We ran PBEsol+DMFT on trigonal Cr₂TaWN₄ (P3) and found that its γ_el is 31.192 mJ/(mol K²). We ran DFT-r2SCAN on Pd6CuSn2 (P42/mnm) and found that its formation energy relative to the convex hull is 5 meV atom⁻¹, its E_coh per atom is 4.33 eV per atom, its DOS at the Fermi level is 0.39 per eV per atom, its band-structure Sommerfeld coefficient γ_band is 8.28 mJ/(mol K²), its calculated density is 11.12 g/cc and its SOC-corrected formation energy is -0.435 eV per atom. When trigonal CaScRuO₆ (P-31c) is calculated with DFT-r2SCAN, the constant-volume heat capacity (Cv, 50 K) is 26.1 J/(mol K), the constant-volume heat capacity (Cv, 100 K) is 70.2 J/(mol K), the constant-volume heat capacity (Cv, 200 K) is 136.8 J/(mol K), the constant-volume heat capacity (Cv, 298 K) is 173.7 J/(mol K), the constant-volume heat capacity (Cv, 600 K) is 208.8 J/(mol K) and the constant-volume heat capacity (Cv, 1000 K) is 218.7 J/(mol K). We ran PBEsol+DMFT on trigonal Pd₂NiTe₆ (P-31m) and found that its γ_el is 9.090 mJ/(mol K²). When trigonal Zr₂VS₄Se₂ (P3m1) (at 2 GPa) is calculated with PBEsol+DMFT, the γ_el is 18.378 mJ/(mol K²). We ran DFT-r2SCAN on orthorhombic La₃NS₃ (Pnma) and found that its S_vib(50 K) is 23.8 J/(mol K), its S_vib(100 K) is 74.9 J/(mol K), its S_vib(200 K) is 161.7 J/(mol K), its S_vib(298 K) is 222.6 J/(mol K), its S_vib(600 K) is 338.8 J/(mol K) and its S_vib(1000 K) is 427.0 J/(mol K). When rhombohedral Mg₂ZnRuO₆ (R3) is calculated with DFT-r2SCAN, the formation energy relative to the convex hull is 55 meV atom⁻¹, the E_coh per atom is 4.68 eV per atom, the DOS at the Fermi level is 0.30 per eV per atom, the band-structure Sommerfeld coefficient γ_band is 7.0 mJ/(mol K²) and the calculated density is 4.98 g/cc. When KCdSb (P4/nmm) is calculated with r2SCAN+rVV10, the S_vib(50 K) is 25.5 J/(mol K), the S_vib(100 K) is 62.4 J/(mol K), the S_vib(200 K) is 109.8 J/(mol K), the S_vib(298 K) is 138.6 J/(mol K), the S_vib(600 K) is 190.5 J/(mol K) and the S_vib(1000 K) is 228.6 J/(mol K). We ran r2SCAN, harmonic on tetragonal BeZnSi₂P₄ (I-4) and found that its band-edge frequency ratio f_upper/f_lower of the first phononic bandgap calculated with r2SCAN (1 if no gap exists) is 1.13, its r2SCAN zero-point vibrational energy is 61.8 meV atom⁻¹ and its phonon entropy at 298 K calculated with r2SCAN is 155.2 J/(mol K). We ran DFT-r2SCAN on tetragonal NpPd₂Si₂ (I4/mmm) and found that its formation energy relative to the convex hull is 0.0 meV atom⁻¹, its E_coh per atom is 5.22 eV per atom, its DOS at the Fermi level is 0.56 per eV per atom, its band-structure Sommerfeld coefficient γ_band is 6.55 mJ/(mol K²), its calculated density is 9.65 g/cc and its SOC-corrected formation energy is -0.813 eV per atom. When ScTiCu4InGa (P4/mmm) is calculated with PBEsol+DMFT, the γ_el is 21.576 mJ/(mol K²). When cubic CrMnCoGa (F-43m) is calculated with DFT-r2SCAN, the formation energy relative to the convex hull is 0.0 meV atom⁻¹, the E_coh per atom is 3.77 eV per atom, the DOS at the Fermi level is 0.35 per eV per atom, the band-structure Sommerfeld coefficient γ_band is 3.32 mJ/(mol K²) and the calculated density is 7.61 g/cc.